Ta₂Ti₃WRu₆ [No. 71] was studied in r²SCAN, where its conventional cell volume (24 atoms) equals 359.2 Å³.